Calculated properties

crystal & space group & method & result \\
\hline
Ba3CaTc2N6 & P-3m1 & r2SCAN meta-GGA & hole effective mass in the ab plane 1.5 m_e; hole effective mass along the c axis 13 m_e \\
Tl$_{3}$Bi(AsO$_{4}$)$_{2}$ & P$\bar{3}$m1 & r2SCAN meta-GGA & hole effective mass in the ab plane 1.2 m_e; hole effective mass along the c axis 1.3 m_e \\
C18H17BrO4 & P-1 & r2SCAN+rVV10 & hole eff. mass (16° from a) 6.2 m_e; hole effective mass along a direction 21° from [111] 22 m_e; hole effective mass along a direction 4° from [01$\bar{1}$] 48 m_e \\
V$_{2}$HoK$_{2}$RbO$_{8}$ & P-3m1, no. 164 & r2SCAN meta-GGA & hole effective mass in the ab plane 3.5 m_e; hole effective mass along the c axis 3.6 m_e \\
thallium calcium yttrium chloride (TlCaYCl$_{6}$) & P$\bar{3}$1c & r2SCAN+rVV10 & hole effective mass in the ab plane 1.0 m_e; hole effective mass along the c axis 0.92 m_e \\
MnAl$_{2}$Br$_{2}$Cl$_{6}$ & C2/m & r2SCAN+U+rVV10 & hole effective mass along a direction 4° from [10$\bar{1}$] 23 m_e; m$_{h}$* along b 25 m_e \\
Pb$_{3}$GeBr$_{8}$ & R$\bar{3}$m & r2SCAN+rVV10 & hole effective mass in the ab plane 1.2 m_e \\
Na$_{2}$MnGeSe$_{4}$ & I$\bar{4}$ & r2SCAN+rVV10 & hole effective mass in the ab plane 4.8 m_e; hole effective mass along the c axis 2.8 m_e \\
CoCr$_{2}$Ti$_{3}$(PO$_{4}$)$_{6}$ & P1 & r2SCAN+U & hole effective mass along a direction 5° from [101] 5.0 m_e; hole effective mass along a direction 4° from [10$\bar{1}$] 44 m_e \\
Sr$_{2}$Ca$_{6}$Mn$_{7}$TiO$_{24}$ & P1 & r2SCAN+U & hole effective mass at 6° from the b axis 2.7 m_e; valence-band hole effective mass at an angle of 6° to the reciprocal axis a* 3.1 m_e; hole effective mass at 2° from the c* axis 24 m_e \\
barium indium phosphide (BaIn$_{2}$P$_{2}$) & P6$_{3}$/mmc & r2SCAN+rVV10 & hole effective mass in the ab plane 0.45 m_e; hole effective mass along the c axis 0.074 m_e \\
Ba$_{5}$(BO$_{3}$)$_{3}$F & Pnma & r2SCAN meta-GGA & hole effective mass along the c axis 3.4 m_e; m$_{h}$* along b 8.7 m_e; hole effective mass along the a axis 20 m_e \\
Na2CdPuSe4 & P2/m & r2SCAN+rVV10 & hole effective mass along a direction 9° from [101] 0.57 m_e; hole effective mass along a direction 6° from [10$\bar{1}$] 1.7 m_e; m$_{h}$* along b 2.2 m_e \\
Sr2Cu(PO4)2 & C2/m & r2SCAN meta-GGA & hole eff. mass (5° from a) 5.2 m_e; m$_{h}$* along b 11 m_e; hole effective mass at 5° from the c* axis 30 m_e \\
MgGeAs2 & I-42d & r2SCAN meta-GGA & hole effective mass in the ab plane 0.52 m_e; hole effective mass along the c axis 0.24 m_e \\
CsSi(P$_{2}$O$_{7}$)F & P2$_{1}$ & r2SCAN meta-GGA & hole eff. mass (2° from a) 2.9 m_e; m$_{h}$* along b 28 m_e \\
calcium lead selenide (Ca$_{2}$PbSe$_{3}$) & Immm & r2SCAN+rVV10 & m$_{h}$* along b 0.15 m_e; hole effective mass along the c axis 1.6 m_e; hole effective mass along the a axis 5.1 m_e \\
C$_{3}$H$_{13}$CaO$_{11}$P & P2$_{1}$ & r2SCAN+rVV10 & hole effective mass along the a axis 1.0 m_e; m$_{h}$* along b 7.1 m_e \\
C$_{5}$H$_{9}$NO$_{2}$PbS & P2$_{1}$ & r2SCAN+rVV10 & m$_{h}$* along b 0.59 m_e; hole effective mass along the a axis 11 m_e; m$_{h}$* (⊥ ab plane) 38 m_e \\
C$_{10}$H$_{10}$Cl$_{2}$N$_{6}$O$_{2}$Zn & P2$_{1}$/m & r2SCAN+rVV10 & effective hole mass along a direction tilted 3° from the c axis 1.8 m_e; m$_{h}$* along b 46 m_e; valence-band hole effective mass at an angle of 3° to the reciprocal axis a* 48 m_e \\
Sn2GeF6 & P-1 & r2SCAN meta-GGA & hole effective mass along a direction 18° from [1$\bar{1}$$\bar{1}$] 1.2 m_e; hole effective mass along a direction 18° from [1$\bar{1}$1] 1.9 m_e; hole effective mass along a direction 3° from [110] 7.9 m_e \\
lithium triniobate (LiNb$_{3}$O$_{8}$) & P2$_{1}$/c & r2SCAN meta-GGA & hole effective mass at 5° from the c* axis 3.4 m_e; m$_{h}$* along b 4.2 m_e; hole eff. mass (5° from a) 13 m_e \\
barium manganese molybdenum oxide (Ba$_{3}$MnMo$_{2}$O$_{9}$) & C2 & r2SCAN+U & hole effective mass along the a axis 1.5 m_e; m$_{h}$* along b 3.4 m_e; hole effective mass along the c axis 6.2 m_e \\
LuAP (LuAlO$_{3}$) & Pnma & r2SCAN meta-GGA & m$_{h}$* along b 2.6 m_e; hole effective mass along the a axis 3.6 m_e; hole effective mass along the c axis 4.8 m_e \\
cesium osmium oxide (Cs$_{5}$OsO$_{6}$) & C2/m & r2SCAN meta-GGA & m$_{h}$* along b 16 m_e; hole effective mass along a direction 11° from [101] 18 m_e; hole effective mass along a direction 13° from [10$\bar{1}$] 20 m_e \\
Sr$_{3}$Sc$_{2}$O$_{5}$Cl$_{2}$ & I4/mmm & r2SCAN meta-GGA & hole effective mass in the ab plane 1.2 m_e \\
Sr2B2O5 & P-1 & r2SCAN meta-GGA & hole effective mass along a direction 16° from [1$\bar{1}$0] 4.2 m_e; hole effective mass at 19° from the c* axis 9.1 m_e; valence-band hole effective mass at an angle of 26° to the reciprocal axis a* 15 m_e \\
C$_{10}$H$_{8}$N$_{2}$S$_{2}$ & C222$_{1}$ & r2SCAN+rVV10 & hole effective mass along the a axis 6.8 m_e; m$_{h}$* along b 7.1 m_e; hole effective mass along the c axis 28 m_e \\
barium lanthanum iron oxide (Ba$_{2}$LaFeO$_{5}$) & P2$_{1}$/c & r2SCAN+U & hole effective mass along a direction 20° from [10$\bar{1}$] 2.8 m_e; hole effective mass along a direction 19° from [101] 5.6 m_e; m$_{h}$* along b 12 m_e \\
HgAsP & P1 & r2SCAN meta-GGA & hole effective mass along a direction 15° from [110] 0.29 m_e; hole effective mass along a direction 17° from [1$\bar{1}$0] 0.63 m_e; hole effective mass at 10° from the c* axis 0.79 m_e \\
barium platinum plutonium oxide (Ba$_{2}$PtPuO$_{6}$) & C2/m & r2SCAN meta-GGA & hole effective mass along the c axis 0.40 m_e; m$_{h}$* along b 0.73 m_e \\
francium neptunium oxide (FrNp$_{2}$O$_{6}$) & P$\bar{1}$ & r2SCAN meta-GGA & m$_{h}$* along [101] 8.5 m_e \\